r²SCAN run on La6NSe3S2 [C2/m] finished: unit cell volume = 618.4 Å³, number of atoms in the cell = 24
GGA-PBE run on cubic BaH2 (barium hydride) [Fm-3m] finished: unit cell volume (Z = 4) = 255.0 Å³
PET-OMat-S (machine-learned potential) run on hexagonal Ag2LaZn3 [P6/mmm] finished: unit cell volume (6 atoms) = 118.5 Å³
HSE12s run on orthorhombic TiMo2Ru [Immm] finished: unit cell volume = 118.4 Å³, number of atoms in the cell = 8
GGA-PBE run on trigonal Au5Ag3Sn8 [P-3m1] finished: unit cell volume = 388.7 Å³, number of atoms in the cell = 16
r2SCAN+rVV10 run on cubic FrCsTe [F-43m] finished: unit cell volume = 712.8 Å³, number of formula units Z = 4
HSE run on trigonal SrZnSn2O6 [P-31m] finished: unit cell volume = 147.3 Å³, number of atoms in the cell = 10
r²SCAN run on MnP-type palladium monogermanide finished: unit cell volume = 129.2 Å³, number of formula units Z = 4
GGA-PBEsol run on MnP-type nickel monosilicide finished: unit cell volume = 94.40 Å³, number of atoms in the cell = 8
HSE run on Au2CdSiSeS2Te [Cm] finished: unit cell volume (Z = 2) = 407.8 Å³
rev-vdW-DF2 run on triclinic GaSeO [P1] finished: unit cell volume (6 atoms) = 102.0 Å³
r2SCAN+rVV10 run on monoclinic Ra2I3Br [C2/m] finished: unit cell volume = 1138 Å³, number of formula units Z = 4
r2SCAN+rVV10 run on trigonal Co2OCl2 [P-3m1] finished: unit cell volume = 76.35 Å³, number of atoms in the cell = 5
r²SCAN run on monoclinic Ba3SrGa [C2/m] finished: unit cell volume = 1072 Å³, number of atoms in the cell = 20
GGA-PBEsol run on Ba2Zn4Al2SiGe [Amm2] finished: unit cell volume (20 atoms) = 419.6 Å³
GGA-PBEsol run on L11 PtCu [R-3m] finished: unit cell volume (hexagonal axes, Z = 3) = 80.79 Å³